DFT results

1. Sc₆TeS₁₂ (R3̄): SOGGA formation enthalpy -1.41 eV/atom
2. YAl2N3 (Cmc21): r2SCAN meta-GGA energy separation ΔE to the next valence band 0.02 eV
3. BaMgSnSb₂ (Cmc2₁): HSE06 with spin–orbit coupling ratio of a-axis electrical conductivity to relaxation time at 300 K without doping 69 ×10¹⁸ per Ω m s, ratio of a-axis electrical conductivity to relaxation time at 600 K without doping 71 ×10¹⁸ per Ω m s, ratio of a-axis electrical conductivity to relaxation time at 900 K without doping 76 ×10¹⁸ per Ω m s, b-axis electrical conductivity per relaxation time σ/τ of the undoped material at 300 K 14 ×10¹⁸ per Ω m s, b-axis electrical conductivity per relaxation time σ/τ of the undoped material at 600 K 14 ×10¹⁸ per Ω m s, b-axis electrical conductivity per relaxation time σ/τ of the undoped material at 900 K 13 ×10¹⁸ per Ω m s
4. tungsten ditelluride (R3m): r2SCAN with spin–orbit coupling (remark: The undoped crystal's own electrons and holes change the coefficient by 10 μV/K or more up to 10¹⁹ per cm³ at 900 K, and the second set's often at heavier doping and lower temperature too. Those values hang on the gap, and on giving electrons and holes the same relaxation time. r2SCAN usually makes a gap too narrow. HSE06 gives these bands a gap of 0.96 eV) Seebeck tensor component S_aa at 600 K without doping -21 uV/K, Seebeck tensor component S_aa at 900 K without doping -60 uV/K, Seebeck coefficient along c at zero doping and T = 600 K -724 uV/K, Seebeck coefficient along c at zero doping and T = 900 K -462 uV/K